Simulation summary

| Crystal | Space group | Theory | Remark | Result | experimental value |
|---|---|---|---|---|---|
| triclinic NbRh₄Pt₂ | P1 | r2SCAN meta-GGA | - | E_hull 71 meV per atom; atomization energy per atom 5.98 eV per atom; N(EF) 1.15 per eV per atom; γ_band 19.04 mJ/(mol K²); ρ_calc 14.48 g/cm^3; DFT+SOC formation energy -0.331 eV per atom | - |
| hexagonal TmZnGa | P6₃/mmc | r2SCAN meta-GGA | - | E_hull 34 meV per atom; N(EF) 0.37 per eV per atom; γ_band 2.61 mJ/(mol K²); ρ_calc 8.79 g/cm^3 | - |
| trigonal Ni₃Ga₂Al | P3̄m1 | r2SCAN meta-GGA | - | E_hull 24 meV per atom; atomization energy per atom 4.34 eV per atom; N(EF) 0.41 per eV per atom; γ_band 5.82 mJ/(mol K²); ρ_calc 8.00 g/cm^3 | - |
| orthorhombic TlPdPuSe₃ | Cmcm | r2SCAN+rVV10 | - | E_hull 72 meV per atom; atomization energy per atom 4.09 eV per atom; N(EF) 0.51 per eV per atom; γ_band 7.20 mJ/(mol K²); ρ_calc 8.82 g/cm^3; DFT+SOC formation energy -0.982 eV per atom | - |
| orthorhombic AlPS₄ | I222 | r2SCAN+rVV10 | - | Cv (T = 50 K) 34.2 J/(mol K); Cv (T = 100 K) 63.6 J/(mol K); Cv (T = 200 K) 102.6 J/(mol K); Cv (T = 298 K) 122.4 J/(mol K); Cv (T = 600 K) 141.6 J/(mol K); Cv (T = 1000 K) 146.4 J/(mol K) | - |
| amorphous Cu59B21Pd13Zr7 | - | r2SCAN meta-GGA | a learned potential made the glass | vibrational entropy S_vib at 300 K 3.66 k_B per atom; zero-point vibrational energy (ZPVE) 41.2 meV per atom | - |
| Ra4PBr4 | C2/m | r2SCAN+rVV10 | - | E_hull 91 meV per atom; atomization energy per atom 3.72 eV per atom; N(EF) 0.38 per eV per atom; γ_band 8.10 mJ/(mol K²); ρ_calc 5.35 g/cm^3; DFT+SOC formation energy -1.919 eV per atom | - |
| alpha-SnS | Pnma | r2SCAN+rVV10 | - | Cv (T = 50 K) 19.0 J/(mol K); Cv (T = 100 K) 33.8 J/(mol K); Cv (T = 200 K) 44.4 J/(mol K); Cv (T = 298 K) 47.2 J/(mol K); Cv (T = 600 K) 49.2 J/(mol K); Cv (T = 1000 K) 49.6 J/(mol K) | heat capacity 49.3 J/(mol K) (B29, 298.15 K) |
| BiCuO4 | Cmmm | PBEsol+DMFT | - | electronic specific heat coefficient Cel/T 9.228 mJ/(mol K²) | - |
| tetragonal Ir₂Ni₂GeSi | P4mm | PBEsol+DMFT | - | electronic specific heat coefficient Cel/T 16.698 mJ/(mol K²) | - |
| Nb2MoIn | P4/mmm | r2SCAN meta-GGA | - | E_hull 72 meV per atom; atomization energy per atom 5.27 eV per atom; N(EF) 0.68 per eV per atom; γ_band 6.40 mJ/(mol K²); ρ_calc 9.05 g/cm^3 | - |
| monoclinic Ca₂NiRuO₆ | C2/m | r2SCAN+U | - | E_hull 21 meV per atom; N(EF) 0.47 per eV per atom; γ_band 11.1 mJ/(mol K²); ρ_calc 4.95 g/cm^3 | - |